DFT results

monoclinic Cr1 N4 Ti3 [C2/m] was studied in DFT (r2SCAN) (remark: another spin order may be lower), where its net moment equals 1.38 μB per formula unit.
trigonal Cr4 Se8 Ti1 [P-3m1] was studied in DFT (r2SCAN), where its net moment equals 11.94 μB per formula unit.